DFT results

| Crystal | Symmetry | System | Method | Result |
|---|---|---|---|---|
| TaCuLi2Te4 | P-42m | temperature: 300 | Boltzmann equation in the hybrid HSE06 | average lattice thermal conductivity at 300 K from the Boltzmann transport equation (HSE06) 2.91 W/m·K; phonon thermal conductivity κ$_{ph}$ in the direction where it is lowest, from the Boltzmann equation with HSE06 at 300 K 1.98 W/m·K; max-to-min anisotropy ratio of the phonon thermal conductivity at 300 K from HSE06 BTE calculations 2.41; mean phonon Γ/ω (HSE06, 300 K) 2.6 %; fractional contribution of the wave-like channel to κ$_{ph}$ at T = 300 K (BTE, HSE06 force constants) 1.25 % |
| BaSnIr$_{2}$O$_{6}$ (barium tin iridium oxide) | Cmcm, No. 63 | temperature: 300 | Boltzmann equation in the hybrid HSE06 | average lattice thermal conductivity at 300 K from the Boltzmann transport equation (HSE06) 13.63 W/m·K; smallest principal value of the lattice thermal conductivity tensor at 300 K (HSE06) 2.79 W/m·K; ratio of the largest to the smallest principal lattice thermal conductivity at 300 K calculated with the HSE06 hybrid functional 7.2; mean phonon Γ/ω (HSE06, 300 K) 0.8 %; fractional contribution of the wave-like channel to κ$_{ph}$ at T = 300 K (BTE, HSE06 force constants) 2.96 % |
| Ba$_{3}$Lu$_{4}$O$_{9}$ (barium lutetium oxide) | R3, No. 146 | temperature: 300 | Boltzmann equation in the hybrid HSE06 | average lattice thermal conductivity at 300 K from the Boltzmann transport equation (HSE06) 1.43 W/m·K; phonon thermal conductivity κ$_{ph}$ in the direction where it is lowest, from the Boltzmann equation with HSE06 at 300 K 1.37 W/m·K; max-to-min anisotropy ratio of the phonon thermal conductivity at 300 K from HSE06 BTE calculations 1.13; mean phonon Γ/ω (HSE06, 300 K) 6.6 %; relative coherence contribution to the lattice thermal conductivity at 300 K (HSE06) 36 % |
| thortveitite-type indium disilicate | - | temperature: 300 | Boltzmann equation in the hybrid HSE06 | average lattice thermal conductivity at 300 K from the Boltzmann transport equation (HSE06) 8.94 W/m·K; phonon thermal conductivity κ$_{ph}$ in the direction where it is lowest, from the Boltzmann equation with HSE06 at 300 K 7.95 W/m·K; max-to-min anisotropy ratio of the phonon thermal conductivity at 300 K from HSE06 BTE calculations 1.33; average phonon linewidth-to-frequency ratio at 300 K from the Boltzmann transport equation with HSE06 1.65 %; fractional contribution of the wave-like channel to κ$_{ph}$ at T = 300 K (BTE, HSE06 force constants) 2.93 % |
| GaAlF$_{6}$ (gallium aluminum fluoride) | R$\bar{3}$, No. 148 | temperature: 300 | Boltzmann equation in the hybrid HSE06 | average lattice thermal conductivity at 300 K from the Boltzmann transport equation (HSE06) 8.58 W/m·K; phonon thermal conductivity κ$_{ph}$ in the direction where it is lowest, from the Boltzmann equation with HSE06 at 300 K 7.82 W/m·K; max-to-min anisotropy ratio of the phonon thermal conductivity at 300 K from HSE06 BTE calculations 1.29; average phonon linewidth-to-frequency ratio at 300 K from the Boltzmann transport equation with HSE06 1.84 %; fractional contribution of the wave-like channel to κ$_{ph}$ at T = 300 K (BTE, HSE06 force constants) 5.10 % |